Computed values

formula; space group; theory; incompressibility [GPa]
Sr2Ag2SeSF2; P4mm; r2SCAN; 62